Computed values

Co3IrGeSi3 (R3) by rev-vdW-DF2 => formation energy per atom -0.5 eV atom⁻¹